Calculated properties

compound & symmetry & case & functional & remark & surface energy [J/m2] \\
\hline
Fe5IrB2 & Amm2 & (015) surface & DFT (r2SCAN) & - & 2.6 \\
Bi$_{5}$La$_{6}$Te(131) & C2/m, #12 & top layer Bi5La6Te, then Bi5La6Te & r²SCAN+rVV10 & - & 0.6 \\
AlYGe(10$\bar{1}$4) & P6$_{3}$/mmc, #194 & - & DFT (r2SCAN) & - & 0.8 \\
B2 RuV(110) & - & d$_{slab}$ = 16.8 Å & hybrid DFT (HSE06) & doubtful: it includes the strain energy of another functional's geometry & 2.4 \\
ZnBaP$_{2}$O$_{7}$(010) & P$\bar{1}$, #2 & - & DFT (r2SCAN) & - & 0.4 \\
TlAu$_{6}$Pd(116) & I4/mmm, #139 & - & DFT (r2SCAN) & - & 0.8 \\
V$_{2}$BaO$_{6}$(110) & C222, #21 & - & r²SCAN+rVV10 & perhaps lowered by a distortion & 0.8 \\
Os$_{4}$TaSc$_{3}$(110) & Im$\bar{3}$m, #229 & - & DFT (r2SCAN) & - & 2.5 \\
Sn$_{13}$Co$_{2}$(001) & P$\bar{1}$, #2 & spin-unpolarized & DFT (r2SCAN) & - & 0.5 \\
BaSrCa2Si2O8 & P-3 & (0001) surface & DFT (r2SCAN) & may be polar & 1.7 \\
BeNiMg$_{2}$Ge$_{2}$(113) & P$\bar{4}$m2, #115 & spin-unpolarized & DFT (r2SCAN) & - & 1.1 \\
Pt2Ge3 & Pnma & (301) surface & DFT (r2SCAN) & - & 1.1 \\
Sn$_{5}$Te$_{7}$(20$\bar{3}$) & C2/m, #12 & - & DFT (PBEsol) & - & 0.2 \\
AlNaTe$_{2}$(110) & I4/mcm, #140 & top layer half a layer of Na, then Te & r²SCAN+rVV10 & - & 0.3 \\
SnNiSc(210) & Pnma, #62 & spin-unpolarized & DFT (r2SCAN) & - & 1.3 \\
TcTa$_{2}$O$_{7}$(001) & I$\bar{4}$m2, #119 & - & DFT (r2SCAN) & - & 1.1 \\
GaNiRuMg(110) & F$\bar{4}$3m, #216 & d$_{slab}$ = 10.5 Å & DFT (PBEsol) & - & 1.8 \\
ZnLuKTe$_{3}$(041) & Cmcm, #63 & - & r²SCAN+rVV10 & - & 0.4 \\
ZnTi3O7 & R3 & (02-21) surface & DFT (r2SCAN) & - & 0.9 \\
Bi$_{2}$O$_{5}$(001) & C2/c, #15 & - & DFT (r2SCAN) & - & 0.6 \\
Y2Pt2Bi & P4/mbm & (100) surface, 3.9 Å film & hybrid DFT (HSE06) & doubtful: it includes the strain energy of another functional's geometry & 1.2 \\
Au3Ag & I4/mmm & (100) surface, 8.1 Å film & hybrid DFT (HSE06) & doubtful: it includes the strain energy of another functional's geometry & 0.9 \\
TiWN2 & P4/mmm & (001) surface & DFT (r2SCAN) & perhaps lowered by a distortion & 1.1 \\
Li3Ta8Co8Ga3Sn5 & R3m & (21-31) surface, no spin & DFT (r2SCAN) & may be polar & 2.3 \\
BeZnSi2P4 & I-42m & (110) surface & DFT (r2SCAN) & may be polar & 1.2 \\
HfO$_{2}$(010) & Pbcn, #60 & - & DFT (r2SCAN) & - & 1.5 \\
Cu$_{2}$NiSr(10$\bar{1}$0) & R$\bar{3}$m, #166 & d$_{slab}$ = 7.1 Å & PET-OMat-S (machine-learned potential) & - & 1.2 \\
NiAuZn3 & P21/m & (010) surface, 3.7 Å film & DFT (r2SCAN) & - & 1.2 \\
MgK$_{2}$H$_{4}$(001) & I4/mmm, #139 & - & DFT (r2SCAN) & - & 0.1 \\